Simulation summary

| Formula | Symmetry | Functional | Result |
|---|---|---|---|
| monoclinic BaBiAlSe4 | P2_1/m | r2SCAN+rVV10 | nearest neighbours (Al–Se) 2.35 Å; nearest neighbours (Bi–Se) 2.81 Å; nearest neighbours (Ba–Se) 3.15 Å |
| rhombohedral Rh (rhodium) | R-3m | DFT-r2SCAN | nearest neighbours (Rh–Rh) 2.68 Å |
| CsNbSe3 | Cmc21 | r2SCAN+rVV10 | nearest neighbours (Nb–Se) 2.41 Å; nearest neighbours (Cs–Se) 3.74 Å |
| monoclinic Dy(IO3)3 (dysprosium iodate) | P2_1/c | DFT-r2SCAN | nearest neighbours (I–O) 1.80 Å; nearest neighbours (Dy–O) 2.30 Å |
| orthorhombic Na2RaCl4 | Cmcm | r2SCAN+rVV10 | nearest neighbours (Na–Cl) 2.67 Å; nearest neighbours (Ra–Cl) 3.14 Å |
| CH8AsN3O4 | P21/c | r2SCAN+rVV10 | nearest neighbours (H–O) 1.00 Å; nearest neighbours (H–N) 1.01 Å; nearest neighbours (C–N) 1.33 Å; nearest neighbours (As–O) 1.66 Å |
| monoclinic CsLiSnS2 | C2/m | r2SCAN+rVV10 | nearest neighbours (Li–S) 2.40 Å; nearest neighbours (Sn–S) 2.56 Å; nearest neighbours (Cs–S) 3.53 Å |
| hexagonal SrCo3B2 | P6/mmm | DFT-r2SCAN | nearest neighbours (Co–B) 2.06 Å; nearest neighbours (Sr–Sr) 2.76 Å |
| orthorhombic Ca2MnWN4 | Pmn2_1 | DFT-r2SCAN | nearest neighbours (W–N) 1.85 Å; nearest neighbours (Mn–N) 2.04 Å; nearest neighbours (Ca–N) 2.29 Å |
| tetragonal Ni4PdPt4 | I4/mmm | DFT-r2SCAN | nearest neighbours (Ni–Ni) 2.47 Å; nearest neighbours (Ni–Pt) 2.62 Å; nearest neighbours (Pd–Pt) 2.72 Å |
| Rh2HfIn | P4/mmm | DFT-r2SCAN | nearest neighbours (Rh–Hf) 2.78 Å; nearest neighbours (Rh–In) 2.82 Å |
| monoclinic BiGaCrO5 | C2/c | r2SCAN+U | nearest neighbours (Ga–O) 1.83 Å; nearest neighbours (Cr–O) 1.85 Å; nearest neighbours (Bi–O) 2.39 Å |
| HP-bismuth oxide | P31c | DFT-r2SCAN | nearest neighbours (Bi–O) 2.12 Å |
| tetragonal CaMg8Ag4 | I4/mmm | DFT-r2SCAN | nearest neighbours (Ag–Ag) 2.83 Å; nearest neighbours (Mg–Ag) 2.85 Å; nearest neighbours (Ca–Mg) 3.38 Å |
| triclinic C8H14AgNO5S | P-1 | r2SCAN+rVV10 | nearest neighbours (O–H) 0.97 Å; nearest neighbours (N–H) 1.02 Å; nearest neighbours (C–H) 1.09 Å; nearest neighbours (C–C) 1.39 Å; nearest neighbours (O–S) 1.46 Å; nearest neighbours (Ag–N) 2.18 Å |
| cubic PrNi4Cd | F-43m | DFT-r2SCAN | nearest neighbours (Ni–Ni) 2.47 Å; nearest neighbours (Ni–Cd) 2.94 Å; nearest neighbours (Pr–Ni) 2.94 Å |
| tetragonal RbNi4As3 | P4/mmm | DFT-r2SCAN | nearest neighbours (Ni–As) 2.33 Å; nearest neighbours (Rb–As) 3.52 Å |
| FrP7 | Pbcm | r2SCAN+rVV10 | nearest neighbours (P–P) 2.13 Å; nearest neighbours (Fr–P) 3.65 Å |
| monoclinic CsAcSnSe3 | P2_1/m | r2SCAN+rVV10 | nearest neighbours (Sn–Se) 2.64 Å; nearest neighbours (Ac–Se) 3.06 Å; nearest neighbours (Cs–Se) 3.62 Å |
| rhombohedral LiTl2AsBr6 | R-3 | r2SCAN+rVV10 | nearest neighbours (As–Br) 2.64 Å; nearest neighbours (Li–Br) 2.69 Å; nearest neighbours (Tl–Br) 3.30 Å |
| tetragonal SmAuSb2 | P4/nmm | r2SCAN+rVV10 | nearest neighbours (Au–Sb) 2.85 Å; nearest neighbours (Sb–Sb) 3.09 Å; nearest neighbours (Sm–Sb) 3.19 Å |
| rhombohedral HfRh4Al3 | R-3m | DFT-r2SCAN | nearest neighbours (Rh–Al) 2.55 Å; nearest neighbours (Hf–Rh) 2.68 Å |
| hexagonal Zr (zirconium) | P6_3/mmc | DFT-r2SCAN | nearest neighbours (Zr–Zr) 3.18 Å |
| triclinic C22H25NO5S | P1 | r2SCAN+rVV10 | nearest neighbours (H–N) 1.02 Å; nearest neighbours (C–H) 1.08 Å; nearest neighbours (C–O) 1.21 Å; nearest neighbours (C–C) 1.39 Å; nearest neighbours (C–S) 1.77 Å |
| monoclinic Ag5TeO4 | C2/m | DFT-r2SCAN | nearest neighbours (Te–O) 1.86 Å; nearest neighbours (Ag–O) 2.26 Å; nearest neighbours (Ag–Ag) 2.69 Å |
| orthorhombic CaNi6Cu6 | Immm | DFT-r2SCAN | nearest neighbours (Ni–Ni) 2.34 Å; nearest neighbours (Cu–Cu) 2.39 Å; nearest neighbours (Ni–Cu) 2.39 Å; nearest neighbours (Ca–Cu) 2.91 Å |
| orthorhombic MgIr6Ga5 | Cmmm | DFT-r2SCAN | nearest neighbours (Ir–Ga) 2.58 Å; nearest neighbours (Mg–Ir) 2.65 Å |
| FeRhAs6 | C2/m | DFT-r2SCAN | nearest neighbours (Fe–As) 2.37 Å; nearest neighbours (Rh–As) 2.43 Å |
| Ag3MnCl2F6 | C2/m | r2SCAN+U | nearest neighbours (Mn–F) 1.80 Å; nearest neighbours (Ag–F) 2.43 Å; nearest neighbours (Ag–Cl) 2.46 Å |
| tetragonal LaNi4Sb2 | P4_2/mnm | DFT-r2SCAN | nearest neighbours (Ni–Ni) 2.50 Å; nearest neighbours (Ni–Sb) 2.58 Å; nearest neighbours (La–Sb) 3.07 Å |
| CsKPdH2 | I4mm | DFT-r2SCAN | nearest neighbours (Pd–H) 1.67 Å; nearest neighbours (Cs–H) 3.02 Å; nearest neighbours (K–H) 3.04 Å |
| hexagonal CaPdGe | P-62m | DFT-r2SCAN | nearest neighbours (Pd–Ge) 2.68 Å; nearest neighbours (Ca–Pd) 2.91 Å |